First-principles data

| Compound | Space group | Case | Theory | Remark | net spin magnetic moment ms at defect charge -1 [μB] |
|---|---|---|---|---|---|
| cubic calcium fluoride | Fm-3m, #225 | point defect Y_Ca | HSE06 hybrid DFT | the host may rearrange around Y_Ca(-1) | 0 |